First-principles data

| compound | space group | case | functional | result |
|---|---|---|---|---|
| orthorhombic Au3NbTe2Se2 | #35 | n-type conduction | HSE06+SOC | 900 K Seebeck coefficient when doped to 1e+18 carriers per cubic centimeter -764 uV/K; 900 K Seebeck coefficient when doped to 1e+19 carriers per cubic centimeter -567 uV/K; 900 K Seebeck coefficient when doped to 1e+20 carriers per cubic centimeter -370 uV/K; 900 K Seebeck coefficient when doped to 1e+21 carriers per cubic centimeter -181 uV/K |
| hexagonal Sc4GeN2S | #187 | - | DFT-r2SCAN | unscreened Drude plasma energy 3.51 eV; lowest unscreened intraband plasma energy over electric-field directions 0.75 eV; lowest-energy plasmon 14.67 eV; total solar absorptance of an opaque surface 50 %; energy width ΔE of the hyperbolic window 0.15 eV |